NbMo [R3̄m, #166] by RPBE -> volume of the unit cell (hexagonal axes, Z = 3) 105.3 Å³
CsSc₃Ru₂Sn [I4/mmm, #139] by r2SCAN -> volume of the unit cell (Z = 4) 702.8 Å³, volume per atom 25.10 Å³
Ge2SiC [Pmm2] by PBE -> volume of the unit cell 65.36 Å³, number of formula units Z 1, volume per atom 16.34 Å³
ScPt2Zn [Fm-3m] by r2SCAN -> volume of the unit cell 253.6 Å³, number of formula units Z 4
ZrRuSi [P-62m] by r2SCAN -> volume of the unit cell (9 atoms) 142.8 Å³, volume per atom 15.86 Å³
orthorhombic perovskite MgTiO3 [Pnma] by PBEsol -> volume of the unit cell (20 atoms) 196.0 Å³
Hg4Se3S [P-43m] by Stillinger-Weber (force field) -> volume of the unit cell 218.8 Å³, number of atoms in the cell 8
W₂MoSi₆ [C222, #21] by PET-OMat-S (machine-learned potential) -> volume of the unit cell (18 atoms) 244.5 Å³, volume per atom 13.58 Å³
LaAu₅ [F4̄3m, #216] by vdW-DF-cx -> volume of the unit cell 476.7 Å³, number of formula units Z 4
NaAgC₂ [P6̄m2, #187] by r2SCAN -> volume of the unit cell (Z = 1) 87.31 Å³, volume per atom 21.83 Å³
kotulskite (palladium monotelluride) by SevenNet-0 (machine-learned potential) -> volume of the unit cell (4 atoms) 88.98 Å³
δ-tungsten carbide by PBE -> volume of the unit cell (Z = 1) 21.02 Å³
Li₂LaAlH₈ [P1̄, #2] by r2SCAN -> volume of the unit cell (12 atoms) 115.8 Å³
Ag₂Ni₃Sn₂ [Cm, #8] by PBEsol -> volume of the unit cell (14 atoms) 227.2 Å³
Ba3SrPd8 [R3m] by r2SCAN -> volume of the unit cell (hexagonal axes) 761.4 Å³, number of formula units Z 3
B19 WIr [Pmma] by CHGNet 0.3.0 (machine-learned potential) -> volume of the unit cell (Z = 2) 60.94 Å³, volume per atom 15.24 Å³
CuAuAg₄ [C2/m, #12] by r2SCAN+SOC -> volume of the unit cell (Z = 2) 196.6 Å³, volume per atom 16.38 Å³
RaCe₂CoS₅ [I4/mcm, #140] by r2SCAN -> volume of the unit cell 861.8 Å³, number of formula units Z 4, volume per atom 23.94 Å³
Zn₃S₂Se [P3m1, #156] by LDA -> volume of the unit cell 116.5 Å³, number of formula units Z 1
Mn₄GaAl [Cmmm, #65] by HSE06 -> volume of the unit cell (12 atoms) 135.1 Å³
SrPbHfTiO₆ [I4̄, #82] by PBE -> volume of the unit cell 262.9 Å³, number of atoms in the cell 20
In₂GaAlN₄ [Pm, #6] by PET-OMat-S (machine-learned potential) -> volume of the unit cell 108.6 Å³, number of atoms in the cell 8, volume per atom 13.57 Å³
stannite CZGS by PBEsol -> volume of the unit cell 291.3 Å³, number of atoms in the cell 16
RhSbTeO₆ [P3̄1c, #163] by r2SCAN+rVV10 -> volume of the unit cell 215.8 Å³, number of atoms in the cell 18